Task: estimate the PBEsol result for ZnSiN2 (P3m1) (remark: without LO-TO splitting).
Answer: maximum zone-center phonon frequency (no LO-TO splitting) 1005 cm^-1

Task: estimate the r2SCAN result for tetragonal Zr<sub>2</sub>Ir (I4/mcm).
Answer: crystal density 10.19 g/cm^3, cohesive energy of the solid 6.90 eV per atom and DOS at the Fermi level 0.97 per eV per atom

Q: What does PBEsol give for cubic VFeP (F-43m) (remark: doubtful)?
A: The ⟨ε<sub>∞</sub>⟩ is 26.87, the mean phonon thermal conductivity κ<sub>ph</sub> at a temperature of 300 K is 66.31 W/m-K, the directionally averaged lattice thermal conductivity at room temperature without isotope scattering is 67.63 W/m-K and the mean long-wavelength refractive index is 5.184.

Q: What does PBEsol+DMFT at 600 K with a fixed double counting, paramagnetic give for monoclinic NiV<sub>2</sub>S<sub>4</sub> (C2/m) (double counting: fixed, kelvin: 600)?
A: The energy gap from paramagnetic DMFT is 0.0 eV, the DFT+DMFT mass enhancement factor is 2.2, the coefficient of the T-linear electronic heat capacity per formula unit in DMFT is 43.3 mJ/(mol K²), the largest long-lived local moment along one axis in paramagnetic DMFT is 1.0 Bohr magnetons and the maximum root-mean-square z component of the instantaneous local moment in DMFT is 2.07 Bohr magnetons.

Q: What does PBEsol give for fluorite-type PtGa2 (Fm-3m)?
A: The λ<sub>ep</sub> is 0.659 and the mean free path of electrons at room temperature is 7.751 nm.

Q: What does rVV10 give for a free-standing 2D crystal of BiInI2Br4 (P1) (1 ML)?
A: The cleavage energy E<sub>cl</sub> is 0.24 J/m².

Q: What does PBE give for double perovskite Ba<sub>2</sub>LuNbO<sub>6</sub>?
A: The magnetization M is 0.00 μB per atom.

Q: What does r2SCAN give for tetragonal CeOsPN (P4/nmm)?
A: The crystal density is 9.94 g/cm^3, the decomposition energy ΔE<sub>d</sub> (compound minus competing phases) is -30 meV/atom and the DOS at the Fermi level is 0.39 per eV per atom.

Q: What does r2SCAN give for orthorhombic perovskite TbRhO<sub>3</sub>?
A: The modulus of rigidity is 78 GPa and the Young modulus is 208 GPa.

Task: estimate the PBE result for hexagonal CaCo<sub>3</sub>B<sub>2</sub> (P6/mmm).
Answer: volume per atom 10.8 Å³ per atom

Q: What does r2SCAN give for tetragonal Ba<sub>2</sub>PtIrN<sub>2</sub> (P4/mmm)?
A: The decomposition energy ΔE<sub>d</sub> (compound minus competing phases) is 27 meV/atom and the DOS at the Fermi level is 0.29 per eV per atom.

Task: estimate the r2SCAN result for orthorhombic Li<sub>2</sub>TiTeO<sub>6</sub> (Pnn2).
Answer: crystal density 4.53 g/cm^3, decomposition energy ΔE<sub>d</sub> (compound minus competing phases) -15 meV/atom and cohesive energy of the solid 4.90 eV per atom